Simulation summary

r²SCAN with HSE06 band edges run on monoclinic NaVO₂F₂ (P2₁, monoclinic), Cl_O, 2a site at (0.22, 0.04, 0.56) (remark: further charges may be stable) finished: emission linewidth at room temperature for hole capture by the 0 charge state = 0.63 eV
r²SCAN with HSE06 band edges run on monoclinic K₂ZrGe₂O₇ (C2/c, monoclinic), Dy_K (remark: further charges may be stable) finished: emission linewidth at room temperature for hole capture by the 0 charge state = 0.76 eV
r²SCAN with HSE06 band edges run on Sc2TeO6 (P42/mnm), O vacancy, site 4f at 0.29 0.29 0 (remark: further charges may be stable) finished: photoluminescence linewidth at room temperature for recombination of a conduction-band electron with the defect in charge state +1 = 0.71 eV
r²SCAN with HSE06 band edges run on tetragonal CuAlGeS₄ (I4̄, tetragonal), Ge_Al finished: emission linewidth at room temperature for hole capture by the 0 charge state = 0.42 eV
r²SCAN with HSE06 band edges run on orthorhombic MgZn₃O₄ (Pmn2₁, orthorhombic), Oᵢ finished: photoluminescence linewidth at room temperature for recombination of a conduction-band electron with the defect in charge state +1 = 0.64 eV
r²SCAN with HSE06 band edges run on 4H-silicon carbide, Nᵢ finished: photoluminescence linewidth at room temperature for recombination of a conduction-band electron with the defect in charge state +1 = 0.53 eV
r²SCAN+rVV10 with HSE06 band edges run on orthorhombic Mg₄Se₃S (Pmn2₁, orthorhombic), F_Se, Wyckoff site 4b, x = 0.25, y = 0.33, z = 0.12 finished: emission linewidth at room temperature for hole capture by the 0 charge state = 0.55 eV
r²SCAN with HSE06 band edges run on hexagonal Bi(BF₄)₃ (P6₃/m, hexagonal), Pb_Bi finished: photoluminescence linewidth at room temperature for recombination of a conduction-band electron with the defect in charge state 0 = 0.88 eV
HSE06 run on orthorhombic barium titanium oxide, F_O, Wyck. 4e, frac. coords [0.5, 0.24, 0.27] (remark: further charges may be stable; By its imaginary polar vibration the perfect crystal would distort at 0 K, and these numbers are for the undistorted form) finished: emission linewidth at room temperature for hole capture by the 0 charge state = 0.60 eV
r²SCAN with HSE06 band edges run on monoclinic strontium selenite (P2₁/m, monoclinic), F_O, Wyck. 2e, frac. coords [0.83, 0.25, 0.89] finished: emission linewidth at room temperature for hole capture by the 0 charge state = 0.77 eV
r²SCAN with HSE06 band edges run on SrZr(PO4)2 (P-1), interstitial Zr finished: emission linewidth at room temperature for hole capture by the +3 charge state = 0.75 eV
r²SCAN with HSE06 band edges run on hexagonal InAlO₃ (P6₃/mmc, hexagonal), V_O, 4f position, fractional coordinates 1/3, 2/3, 0.09 (remark: further charges may be stable) finished: emission linewidth at room temperature for hole capture by the +1 charge state = 0.61 eV
r²SCAN with HSE06 band edges run on cubic KY₃F₁₀, V_F, 48h position, fractional coordinates 0, 0.17, 0.17 (remark: further charges may be stable) finished: emission linewidth at room temperature for hole capture by the 0 charge state = 0.79 eV
r²SCAN+rVV10 with HSE06 band edges run on Ag3NbS4 (P-43m), F on S's site finished: emission linewidth at room temperature for hole capture by the 0 charge state = 0.35 eV
r²SCAN with HSE06 band edges run on NdCuS2 (P21/c), interstitial H finished: emission linewidth at room temperature for hole capture by the -1 charge state = 0.30 eV
HSE06 run on SrSnO3 (Imma), Li on Sr's site (remark: The perfect crystal gains by a distortion that a defect or a carrier set off in another calculation, so it is probably unstable at 0 K, and these numbers are for the undistorted form) finished: photoluminescence linewidth at room temperature for recombination of a conduction-band electron with the defect in charge state 0 = 0.68 eV